Simulation summary

compound  space group  theory  result
La3Co2Si2N3  I4/mmm  PBEsol  cell volume V (20 atoms) 308.9 Å³
Li2FeO4  I-4  PBE  unit cell volume 178.2 Å³; number of atoms in the cell 14; volume per atom 12.73 Å³
CoNiCu3  Imm2  PBEsol  conventional cell volume 109.5 Å³; number of atoms in the cell 10
Ga5ScN6  Cm  PET-MAD-S 1.6 (machine-learned potential)  conventional cell volume (Z = 2) 284.5 Å³
V2CoAuNi8  P-4m2  PBEsol  unit cell volume (Z = 1) 136.8 Å³; volume per atom 11.40 Å³
Tl2Hg3Te4  P42/nnm  r²SCAN+rVV10  unit cell volume (Z = 2) 589.0 Å³; volume per atom 32.72 Å³
K2HgGeSe4  I-42m  r²SCAN+rVV10  volume of the unit cell 433.1 Å³; number of atoms in the cell 16
SnGe2Si  I-42d  r²SCAN  unit cell volume 394.4 Å³; number of formula units Z 4; volume per atom 24.65 Å³